Calculated properties

Crystal  Symmetry  System  Method  Remark  Result
Ti2Bi  I4/mmm  -  LDA  -  lowest optical phonon at the zone centre (negative if imaginary) 66.71 cm⁻¹
CsTbS2  R-3m  -  r2SCAN+rVV10  4f levels left out  energy above hull 0.0 meV/atom; density 5.13 g/cm³
ZnAl2SiN4  Pm  -  r2SCAN  -  formation energy -1.22 eV per atom
Mg6PtIn  R-3m  -  r2SCAN  -  plasma frequency 5.67 eV; rms Fermi velocity 9.07 ×10⁵ m/s; resistivity times mean free path 14.6 ×10⁻¹⁶ Ω m²; lowest plasma frequency 5.14 eV; highest plasma frequency 5.92 eV; resistivity times mean free path along best axis 13.3 ×10⁻¹⁶ Ω m²
ML arsenene/Al (110)  -  -  r2SCAN+rVV10  -  unrelaxed work of separation 0.722 J/m²; spacing 2.45 Å; work function of the contact 4.117 eV
VW4Mo  C2/m  -  r2SCAN  -  quadrupole coupling size (Mo) 0.332 MHz; highest NQR line (Mo) 0.099 MHz
TiMoCrMn  F-43m  -  r2SCAN  -  unscreened plasma energy of free electrons 5.04 eV; lowest plasmon 10.81 eV; sunlight absorbed by an opaque piece 38 %; daylight through a 10 nm film 10 %; mean interband ε2 from 800 to 2500 nm 34
BaSiTeO6  P-31c  300 K  r2SCAN  -  lattice thermal conductivity within one 100 nm grain (a) 7.5 W/(m K); lattice thermal conductivity within one 100 nm grain (b) 7.5 W/(m K); lattice thermal conductivity within one 100 nm grain (c) 3.0 W/(m K)
TeO2 (101) on Au (100)  -  -  r2SCAN+rVV10  an idealized interface; this method failed its lab check  inverse interface capacitance with frozen ions -0.2 m²/F; added equivalent oxide thickness with frozen ions -0.1 Å
C15 NdIr2  -  -  r2SCAN  -  interband ε2 (3 eV) 19; interband ε2 (5 eV) 7.5
Sr2GeSi  Amm2  -  r2SCAN  metallic, and in good metals electrons carry most of the heat  bulk over shear modulus 1.37; longitudinal sound speed 4.65 km/s; transverse sound speed 2.83 km/s; mean sound speed 3.13 km/s; Debye temperature 306 K; minimum lattice thermal conductivity 0.62 W/(m K)
TaAu5  C2/m  -  HSE06  -  density of states within about 0.2 eV of the Fermi level 0.328 states/eV per atom
Mn2V3O8  C2/m  -  r2SCAN+U shifted to the HSE06 gap  -  refractive index at 589 nm (at 14° from a) 2.28; refractive index at 589 nm (nearly perpendicular to the ac plane) 2.41; refractive index at 589 nm (nearly perpendicular to the ab plane) 2.84
CuCd2AlS4  I-42m  -  HSE06  -  formation energy -0.86 eV per atom
RbMg4Sb3  P4/mmm  -  r2SCAN  -  formation energy -0.62 eV per atom
MgRh3In2  P-3m1  (10-10) slab, 3.9 Å thick film  PBEsol  -  work function 4.59 eV